Simulation summary

r2SCAN+D3(BJ) gives triclinic AgGaP₂Se₅S [P1, triclinic] a volume of the conventional unit cell of 231.1 Å³ and a number of atoms in the cell of 10.

DFT (PBEsol) gives triclinic CuMoSe₄ [P-1, triclinic] a volume of the conventional unit cell (12 atoms) of 238.5 Å³ and a volume per atom of 19.88 Å³.

r2SCAN+SOC gives orthorhombic Ga₃BP₃Sb [Amm2, orthorhombic] a volume of the conventional unit cell (Z = 2) of 315.7 Å³.

MACE-MPA-0+D3(BJ) (machine-learned potential) predicts that HfZrO₄ [P2₁/c, monoclinic] has a volume of the conventional unit cell of 154.3 Å³ and a number of atoms in the cell of 12.

r2SCAN meta-GGA predicts that w-BN has a volume of the conventional unit cell of 23.65 Å³ and a number of atoms in the cell of 4.

DFT (PBE) predicts that rock-salt NaBr has a volume of the conventional unit cell of 218.4 Å³, a number of formula units Z of 4 and a volume per atom of 27.30 Å³.

r2SCAN meta-GGA predicts that tetragonal LuRu₂Si₂ [I4/mmm, tetragonal] has a volume of the conventional unit cell of 161.1 Å³, a number of atoms in the cell of 10 and a volume per atom of 16.11 Å³.

DFT-LDA predicts that Sr3PbTi2O9 [P-3m1] has a volume of the conventional unit cell (15 atoms) of 186.6 Å³.